{"compound": "CdAu2GeSe2Te2", "space_group": "C2, No. 5", "method": "DFT (PBEsol)", "unit-cell volume (Z = 2) [Å³]": 433.4}
{"compound": "InYS3", "space_group": "Pnma, No. 62", "method": "PET-OMat-S (machine-learned potential)", "cell volume V (Z = 4) [Å³]": 450.0, "volume per atom [Å³]": 22.50}
{"compound": "Na2BaNp2O7", "space_group": "I4/mmm", "method": "r2SCAN+U", "volume of the conventional unit cell (24 atoms) [Å³]": 375.1}
{"compound": "TiGeO4", "space_group": "P21/c, No. 14", "method": "DFT (r2SCAN)", "cell volume (Z = 2) [Å³]": 118.3}
{"compound": "InAu2Ni", "space_group": "P4/mmm, No. 123", "method": "r2SCAN+rVV10", "volume of the unit cell [Å³]": 65.15, "number of formula units Z": 1, "volume per atom [Å³]": 16.29}
{"compound": "NbTaC2", "space_group": "R-3m, No. 166", "method": "SevenNet-l3i5 (machine-learned potential)", "unit cell volume (hexagonal axes) [Å³]": 136.2, "number of atoms in the cell": 12, "volume per atom [Å³]": 11.35}
{"compound": "Bi2CuRuO6", "space_group": "P21/c", "method": "r2SCAN+U", "volume of the unit cell [Å³]": 251.8, "number of formula units Z": 2, "volume per atom [Å³]": 12.59}
{"compound": "Cu2NiCoRu2Ti6", "space_group": "I4mm, No. 107", "method": "HSE12", "unit cell volume [Å³]": 332.8, "number of atoms in the cell": 24}
{"compound": "Li", "space_group": "Im-3m, No. 229", "method": "DFT (PBE)", "unit cell volume [Å³]": 40.54, "number of atoms in the cell": 2}
{"compound": "COSe", "space_group": "R3m", "method": "HSE06+D3", "cell volume V (hexagonal axes, 9 atoms) [Å³]": 230.5, "volume per atom [Å³]": 25.61}
{"compound": "Pt2Nd2O7", "space_group": "Fd-3m, No. 227", "method": "DFT (r2SCAN)", "volume of the conventional unit cell (88 atoms) [Å³]": 1133}
{"compound": "CrSc3O6", "space_group": "R-3, No. 148", "method": "r2SCANh", "unit cell volume (hexagonal axes, 60 atoms) [Å³]": 676.8}
{"compound": "InCdSbS", "space_group": "R3m, No. 160", "method": "AM05", "unit-cell volume (hexagonal axes, Z = 3) [Å³]": 365.5}
{"compound": "HgNa4Se3", "space_group": "Cc, No. 9", "method": "r2SCAN+rVV10", "volume of the conventional unit cell (Z = 4) [Å³]": 893.1}
{"compound": "1T-HfTe2", "space_group": "P-3m1, No. 164", "method": "r2SCAN+D3(BJ)", "unit-cell volume (Z = 1) [Å³]": 92.09, "volume per atom [Å³]": 30.70}
{"compound": "PoO4Te", "space_group": "Ima2, No. 46", "method": "r2SCAN+rVV10", "cell volume V [Å³]": 384.0, "number of formula units Z": 4}